Calculated properties

When HfCa6S8 (Fm-3m, #225) is calculated with r2SCAN, the average phonon frequency of the Ca atoms is 186 cm-1, the average phonon frequency of the Hf atoms is 110 cm-1 and the average phonon frequency of the S atoms is 228 cm-1.